Simulation summary

4H-SiC (P63mc) | RPBE | volume of the unit cell (8 atoms) 85.65 Å³ | volume per atom 10.71 Å³
orthorhombic TiGe₃O₈ (Immm) | LDA | volume of the unit cell (Z = 2) 230.6 Å³ | volume per atom 9.608 Å³
monoclinic Sn₂GeTe₃ (C2/c) | BEEF-vdW | volume of the unit cell 772.8 Å³ | number of atoms in the cell 24 | volume per atom 32.20 Å³
LiCuZnTe2 (P-4m2) | HSEsol | volume of the unit cell 114.5 Å³ | number of formula units Z 1
tetragonal LuOBiS₂ (P4/nmm) | PBE+D3(BJ)-ATM | volume of the unit cell (10 atoms) 207.6 Å³
CsCl-type TmZn | AM05 | volume of the unit cell 41.60 Å³ | number of formula units Z 1
monoclinic Cs₃RbCr₂O₅ (Cm) | PBE+U | volume of the unit cell 652.1 Å³ | number of atoms in the cell 22
HgZnF4 (Cmmm) | PBEsol+D3(BJ) | volume of the unit cell 166.4 Å³ | number of formula units Z 2
monoclinic Ti₄N₄SO (Cm) | AM05 | volume of the unit cell (Z = 2) 334.1 Å³
Y3Ta3NiOsIr4Sb6 (Pmm2) | r²SCAN | volume of the unit cell 380.2 Å³ | number of formula units Z 1
monoclinic Li₂CrO₃ (C2/m) | r2SCAN+U | volume of the unit cell 204.7 Å³ | number of atoms in the cell 24
rhombohedral Li₂B (R3̄m) | GGA-PBEsol | volume of the unit cell (hexagonal axes, 18 atoms) 255.6 Å³
tetragonal Mg₂TiGa (P4/mmm) | LDA | volume of the unit cell (4 atoms) 68.83 Å³ | volume per atom 17.21 Å³
monoclinic K₂BiNi₃O₈ (P2₁/c) | r2SCAN+U | volume of the unit cell 790.7 Å³ | number of atoms in the cell 56
hexagonal Mg₄IrCuIn₂ (P6̄m2) | r²SCAN | volume of the unit cell 154.7 Å³ | number of formula units Z 1
tetragonal Tl₂TeO₄ (I4/mmm) | GGA-PBEsol | volume of the unit cell (14 atoms) 225.6 Å³ | volume per atom 16.12 Å³
LiFeZrSnO6 (R3) | GGA-PBEsol (remark: not the ground state) | volume of the unit cell (hexagonal axes) 337.4 Å³ | number of atoms in the cell 30
hexagonal Ti₂Ga (P6₃/mmc) | r²SCAN | volume of the unit cell (6 atoms) 96.66 Å³ | volume per atom 16.11 Å³
cubic SrSnO3 (Pm-3m) | r²SCAN | volume of the unit cell 66.90 Å³ | number of formula units Z 1 | volume per atom 13.38 Å³
trigonal Ti₄Ru₅Sb₂ (P3m1) | r²SCAN | volume of the unit cell 175.7 Å³ | number of atoms in the cell 11 | volume per atom 15.97 Å³
NaZrS2 (R-3m) | rev-vdW-DF2 | volume of the unit cell (hexagonal axes) 235.1 Å³ | number of atoms in the cell 12
monoclinic Hf₃SnO₈ (P2) | r2SCAN+rVV10 | volume of the unit cell (Z = 1) 144.6 Å³
tetragonal Ti₂Ni (I4/mcm) | r²SCAN | volume of the unit cell (Z = 4) 176.3 Å³
L12 Pd₃Sn (Pm3̄m) | LDA | volume of the unit cell (4 atoms) 61.08 Å³
monoclinic Tm₂Ir₃PtB₄ (C2) | GGA-PBE | volume of the unit cell (20 atoms) 292.2 Å³ | volume per atom 14.61 Å³
Hf2SiN (Immm) | PET-OMat-S (machine-learned potential) | volume of the unit cell (Z = 2) 122.5 Å³ | volume per atom 15.31 Å³
cubic Ra₂YbAmO₆ (Fm3̄m) | r²SCAN | volume of the unit cell (40 atoms) 656.8 Å³ | volume per atom 16.42 Å³
orthorhombic MnNi₂Zn (Pmmm) | PET-OMat-S (machine-learned potential) | volume of the unit cell (4 atoms) 48.25 Å³
hexagonal Al₂NP (P6̄m2) | LDA | volume of the unit cell 63.38 Å³ | number of atoms in the cell 4 | volume per atom 15.85 Å³
CdSnPAs (Cc) | GGA-PBEsol | volume of the unit cell 423.2 Å³ | number of atoms in the cell 16 | volume per atom 26.45 Å³
tetragonal CoNi₄Al₅ (P4/mmm) | OFR2 | volume of the unit cell (Z = 1) 115.8 Å³
tetragonal Li₂Au₄S₃ (I4̄2m) | r²SCAN | volume of the unit cell (Z = 2) 366.7 Å³